Computed values

We ran r2SCAN+SOC on high-pressure orthorhombic FeP₄ (remark: The undoped crystal's own electrons and holes change the coefficient by 10 μV/K or more up to 10¹⁸ per cm³ at 900 K, and the second set's often at heavier doping and lower temperature too. Those values hang on the gap, and on giving electrons and holes the same relaxation time. r2SCAN usually makes a gap too narrow. HSE06 gives these bands a gap of 1.81 eV) and found that its intrinsic a-axis thermopower at 600 K is 33 uV/K, its intrinsic a-axis thermopower at 900 K is 18 uV/K, its Seebeck coefficient S_b of the undoped material at 600 K is -37 uV/K, its Seebeck coefficient S_b of the undoped material at 900 K is -60 uV/K, its intrinsic c-axis thermopower at 600 K is -408 uV/K and its intrinsic c-axis thermopower at 900 K is -310 uV/K.
We ran r2SCAN+SOC on HgIn2Se4 (space group I-4) (remark: The undoped crystal's own electrons and holes change the coefficient by 10 μV/K or more up to 10¹⁸ per cm³ at 900 K, and the second set's often at heavier doping and lower temperature too. Those values hang on the gap, and on giving electrons and holes the same relaxation time. r2SCAN usually makes a gap too narrow. HSE06 gives these bands a gap of 1.33 eV) and found that its intrinsic a-axis thermopower at 600 K is -592 uV/K, its intrinsic a-axis thermopower at 900 K is -402 uV/K, its intrinsic c-axis thermopower at 600 K is -569 uV/K and its intrinsic c-axis thermopower at 900 K is -365 uV/K.